Compound & Symmetry & System & Method & Remark & Result \\
\hline
SnMg2Te3 & Immm & - & LDA & - & bulk modulus 52 GPa \\
Cr2AlNa3S6 & C2/m & - & r2SCAN & - & shortest Al–S bond length 2.43 Å; shortest Cr–S bond length 2.44 Å; shortest Na–S bond length 2.82 Å \\
Rb4CaCd3Cl12 & Im-3m & - & r2SCAN+rVV10 & - & mean net atomic charge of Rb from Bader analysis 0.90 e; mean net atomic charge of Ca from Bader analysis 1.57 e; mean net atomic charge of Cd from Bader analysis 1.24 e; mean net atomic charge of Cl from Bader analysis -0.74 e \\
ReAg2KBr8 & P-1 & - & r2SCAN+rVV10 & - & heat of formation -0.6 eV atom⁻¹ \\
Sr3Fe2Se6O18 & R-3c & - & r2SCAN+U & - & rms displacement of O along c at 298 K 0.126 Å; r.m.s. amplitude of thermal vibration of O transverse to the c-axis at T = 298 K 0.101 Å \\
GdSiI & P-3m1 & - & r2SCAN+rVV10 & - & Gd-5d N(EF) per eV per Gd atom 0.37; Gd-4f N(EF) per eV per Gd atom 0.052; Si-3p N(EF) per eV per Si atom 0.20; I-5p N(EF) per eV per I atom 0.057 \\
Cr8InCu2GdS16 & R3m & - & r2SCAN & - & volume 19 Å^3/atom \\
Au2BaSiSe4 & I222 & - & r2SCAN+rVV10 & - & LTC in the direction of easiest heat flow at room temperature from the phonon Boltzmann equation at the r2SCAN level 1.62 W m⁻¹ K⁻¹ \\
Pd5Fe & Cmmm & (131) face & r2SCAN & - & surface energy per unit area 1.6 J m-2 \\
hexagonal MoS2(0001) on a monoclinic V2O5(001) substrate & - & - & r2SCAN+rVV10 & - & W_sep 0.21 J m-2; minimum distance across the interface d_min 2.89 Å; potential step due to the interface dipole -1.63 eV \\
Sr2NiP2O8 & P21/c & - & r2SCAN+U & - & elastic constant C44 24.8 GPa; elastic constant C55 33.2 GPa; elastic constant C66 37.6 GPa; elastic constant C15 10.0 GPa; elastic constant C25 10.6 GPa; elastic constant C35 15.9 GPa \\
NiBiTe & P213 & - & r2SCAN & - & bulk modulus 81 GPa \\
Si0.88Al0.12O1.94 glass & - & - & r2SCAN+rVV10 & a learned potential made the glass; the cells have voids & ρ 2.31 g/cm3 \\
Ga2Te5 & I4/m & Sb on Te's site, site 8h at 0.19 0.33 0, in the growth that favours it most & r2SCAN+rVV10 with HSE06 band edges & further charges may be stable & formation energy (EF = Eg/2) 0.88 eV \\
La4Si2O7S3 & I41/amd & Zr on La's site, site 16h at 0 0.01 0.34 & r2SCAN with HSE06 band edges & further charges may be stable & number of unpaired spins in charge state +1 0.00; number of unpaired spins in charge state 0 1; number of unpaired spins in charge state -1 2 \\
GaZr4C2P & P-6m2 & - & r2SCAN & - & principal component of the electric field gradient at the phosphorus site -0.66 ×10²¹ V/m²; η of the EFG at P 0.00 \\
HgZnMg2Te4 & Amm2 & - & PBEsol & - & electron effective mass m* 0.07 m0 \\
PrRbO2 & R-3m & - & r2SCANh & - & εs 16 \\
ZnRh2Sr3 & R-3c & - & r2SCAN & - & D(EF) 0.33 per eV per atom \\
A-type Y2O3 & - & fluorine on the oxygen site, Wyckoff position 2d (1/3, 2/3, 0.65), most favorable growth conditions for the defect & r2SCAN with HSE06 band edges & - & E_f(q = +1, EF = E_VBM) -3.95 eV \\
BiLa4Te3 & R-3m & - & r2SCAN+rVV10 & - & ε″ (interband, 0.5 eV) 16; ε″ (interband, 0.75 eV) 4.0; ε″ (interband, 1 eV) 2.0; ε″ (interband, 1.25 eV) 1.9; ε″ (interband, 1.5 eV) 2.3; ε″ (interband, 2 eV) 5.4 \\
RhRbCs2Cl6 & Fm-3m & - & r2SCAN+rVV10 & - & highest pure quadrupole resonance frequency of chlorine 17.7 MHz \\
Al6Sr4O12S & I-43m & electrons as charge carriers & r2SCAN + spin-orbit coupling & - & thermoelectric power at 900 K and a carrier density of 1e+18 cm⁻³ -530 μV/K; thermoelectric power at 900 K and a carrier density of 1e+19 cm⁻³ -333 μV/K; thermoelectric power at 900 K and a carrier density of 1e+20 cm⁻³ -152 μV/K \\
In2SiO5 & Pnma & - & PBEsol & - & hole conductivity effective mass (directional harmonic mean) 3.712 m0 \\
S37Sb26Se37 glass & - & - & r2SCAN+rVV10 & a learned potential made the glass; this method failed its lab check; its conductivities tend to be low & Allen–Feldman thermal conductivity κAF at T = 100 K 0.138 W m⁻¹ K⁻¹; Allen–Feldman thermal conductivity κAF at T = 150 K 0.146 W m⁻¹ K⁻¹; Allen–Feldman thermal conductivity κAF at T = 200 K 0.149 W m⁻¹ K⁻¹; Allen–Feldman thermal conductivity κAF at T = 250 K 0.151 W m⁻¹ K⁻¹; Allen–Feldman thermal conductivity κAF at T = 400 K 0.153 W m⁻¹ K⁻¹; Allen–Feldman thermal conductivity κAF at T = 500 K 0.154 W m⁻¹ K⁻¹ \\
PbIrNb & F-43m & - & LDA & doubtful & hole conductivity effective mass (directional harmonic mean) 0.690 m0 \\
Fe3MnBi4O12 & P1 & - & r2SCAN+U & - & elastic shear modulus 40 GPa; E-modulus 100 GPa \\
SnSrTe2 & Cm & - & MN15-L & - & electron effective mass m* 0.34 m0 \\
monoclinic trirutile Ta2CrO6 & - & - & r2SCAN+U & - & convex hull distance ΔE_hull 22 meV atom⁻¹; mass density 8.10 g/cm3; DFT+SOC formation energy -2.909 eV atom⁻¹ \\
BeZnSi2N4 & I-4 & nickel on the zinc site & r2SCAN with HSE06 band edges & - & (+1/0) donor level above the valence band 1.60 eV; (+1/0) donor level below the conduction band 3.18 eV; (0/-1) acceptor level above the valence band 3.64 eV; (0/-1) acceptor level below the conduction band 1.14 eV \\
CrAg2NaBr6 & R3 & - & r2SCAN+U+rVV10 & - & avg. Bader vol. (Na) 9.3 Å3; avg. Bader vol. (Ag) 20.9 Å3; avg. Bader vol. (Cr) 10.3 Å3; avg. Bader vol. (Br) 33.1 Å3 \\
Mn2Rb3F7 & I4/mmm & - & r2SCAN+U & - & effective mass of electrons in the (001) plane 0.49 m0; me* along c 0.54 m0 \\